Co₂Mn in P3̄m1; PET-OMat-S (machine-learned potential); cell volume (Z = 1): 30.68 Å³
NbP2 in C2/m; SevenNet-0 (machine-learned potential) (remark: doubtful: it relaxed to a cell whose proportions differ from the given one's by over 8%); unit cell volume: 194.0 Å³; number of formula units Z: 4
ZrNbNi2Si4 in P4mm; vdW-DF3-opt2; unit cell volume: 115.5 Å³; number of formula units Z: 1
Sb4N6O in Pnnm; DFT-PBEsol; cell volume: 469.9 Å³; number of atoms in the cell: 22
InRh₂Cd in Fm3̄m; DFT (LDA); unit cell volume (16 atoms): 250.9 Å³
ReWSe₄ in P6̄m2; PBE+D3(BJ); unit cell volume: 117.9 Å³; number of formula units Z: 1
strontium hydride fluoride in P4/nmm; optB86b-vdW; unit-cell volume (Z = 2): 98.46 Å³; volume per atom: 16.41 Å³
Nb₄Ba₅O₁₅ in P3̄m1; hybrid DFT (HSE06); cell volume (Z = 1): 343.2 Å³; volume per atom: 14.30 Å³
Ag₃P₁₁ in Cm; DFT (r2SCAN); cell volume V (28 atoms): 572.1 Å³
ZnPbTe₂ in R3m; MACE-MPA-0+D3(BJ) (machine-learned potential); volume of the conventional unit cell (hexagonal axes, 12 atoms): 400.0 Å³
AgNi in Pmma; EAM (force field); cell volume: 58.18 Å³; number of atoms in the cell: 4; volume per atom: 14.55 Å³
V3Pd2 in I4/mmm; r2SCAN+SOC; unit cell volume (Z = 2): 138.9 Å³
NiBi₂O₆ in P4₂/mnm; DFT (r2SCAN); unit cell volume: 226.3 Å³; number of atoms in the cell: 18
Al4N3P in I-42m; DFT (r2SCAN); cell volume V (Z = 2): 199.0 Å³
NbEr in P6̄m2; DFT-PBEsol; cell volume: 42.67 Å³; number of atoms in the cell: 2
bismuth diselenide in C2/m; r2SCAN+rVV10; unit cell volume (Z = 8): 667.7 Å³